First-principles data

Na₂TlInBr₄ (sodium thallium indium bromide) (P2/m, No. 10), -1.5% uniaxial deformation along [100] by DFT-PBEsol (remark: without LO-TO splitting) => highest optical phonon frequency at Γ 152 cm^-1
BaCa2MgSe4 (Cmcm) by r²SCAN+rVV10 (remark: has imaginary modes; without LO-TO splitting) => highest optical phonon frequency at Γ 332 cm^-1
BaSr₂Ge₃O₉ (P1̄, No. 2) by DFT-r2SCAN (remark: without LO-TO splitting) => highest optical phonon frequency at Γ 828 cm^-1
Mo3Te4 (R-3) by DFT-r2SCAN (remark: without LO-TO splitting) => highest optical phonon frequency at Γ 261 cm^-1
SrCu₂F₁₁ (strontium copper fluoride) (I4/mcm, No. 140) by DFT-r2SCAN (remark: has imaginary modes; without LO-TO splitting) => highest optical phonon frequency at Γ 686 cm^-1
BaInTaO₅ (barium indium tantalum oxide) (C2/c, No. 15) by DFT-r2SCAN (remark: without LO-TO splitting) => highest optical phonon frequency at Γ 868 cm^-1
Ba₄Ti₃O₁₀ (barium titanium oxide) (I4/mmm, No. 139) by DFT-r2SCAN (remark: has imaginary modes; without LO-TO splitting) => highest optical phonon frequency at Γ 643 cm^-1
Ba2HI2F (P-4m2) by r²SCAN+rVV10 (remark: without LO-TO splitting) => highest optical phonon frequency at Γ 788 cm^-1
La3TiO6 (Cmc21) by r²SCAN+U (remark: has imaginary modes; without LO-TO splitting) => highest optical phonon frequency at Γ 611 cm^-1
D8m Mo₅Si₃ by DFT-r2SCAN (remark: without LO-TO splitting) => highest optical phonon frequency at Γ 483 cm^-1
CaTeO4 (P2/c), on the lattice of CaWO4 by DFT-r2SCAN (remark: without LO-TO splitting) => highest optical phonon frequency at Γ 826 cm^-1
intermetallic MgAg₂Cu (I4/mmm, No. 139), (110)-plane biaxial strain: +1.2% by DFT-PBEsol (remark: without LO-TO splitting) => highest optical phonon frequency at Γ 263 cm^-1
Bi₃Mg₂Nb₃O₁₄ (bismuth magnesium niobium oxide) (R3̄m, No. 166) by DFT-r2SCAN (remark: has imaginary modes; without LO-TO splitting) => highest optical phonon frequency at Γ 855 cm^-1
BaPr₂Sc₂O₇ (barium praseodymium scandium oxide) (P4₂/mnm, No. 136) by DFT-r2SCAN (remark: without LO-TO splitting) => highest optical phonon frequency at Γ 710 cm^-1
In₆AlN₅Sb₂ (R3m, No. 160) by PET-OMAD-S (machine-learned potential) (remark: without LO-TO splitting) => highest optical phonon frequency at Γ 605 cm^-1
MoN (molybdenum nitride) (Pnma, No. 62) by DFT-r2SCAN (remark: has imaginary modes; without LO-TO splitting) => highest optical phonon frequency at Γ 648 cm^-1